formula & symmetry & case & theory & remark & result \\
\hline
ZnSnAsP & I2_12_12_1, no. 24 & hole carriers & HSE06 + spin-orbit coupling & - & (PF/τ)_max (300 K, abs(S) ≥ 100 μV/K) 7.9 ×10¹⁰ W/(m K² s); (PF/τ)_max (600 K, abs(S) ≥ 100 μV/K) 33 ×10¹⁰ W/(m K² s) \\
α-Na2PtO3 & C2/c & holes & r2SCAN + spin-orbit coupling & - & maximum S²σ/τ at room temperature 22 ×10¹⁰ W/(m K² s); maximum S²σ/τ at 600 K 29 ×10¹⁰ W/(m K² s); maximum S²σ/τ at 900 K 27 ×10¹⁰ W/(m K² s) \\
SrZn2Sb2 & P-3m1 & electrons & HSE06 + spin-orbit coupling & - & (PF/τ)_max (300 K, abs(S) ≥ 100 μV/K) 6.5 ×10¹⁰ W/(m K² s); (PF/τ)_max (600 K, abs(S) ≥ 100 μV/K) 14 ×10¹⁰ W/(m K² s); (PF/τ)_max (900 K, abs(S) ≥ 100 μV/K) 48 ×10¹⁰ W/(m K² s) \\
CdGa2SnAs4 & I-42m, no. 121 & hole carriers & r2SCAN + spin-orbit coupling & The undoped crystal's own electrons and holes change the coefficient by 10 μV/K or more up to 10¹⁹ per cm³ at 600 K and up to 10¹⁹ at 900 K, and the second set's often at heavier doping and lower temperature too. Those values, of which some even have their sign reversed, hang on the gap, and on giving electrons and holes the same relaxation time. r2SCAN usually makes a gap too narrow. HSE06 gives these bands a gap of 0.57 eV & (PF/τ)_max (300 K, abs(S) ≥ 100 μV/K) 6.3 ×10¹⁰ W/(m K² s); (PF/τ)_max (600 K, abs(S) ≥ 100 μV/K) 29 ×10¹⁰ W/(m K² s) \\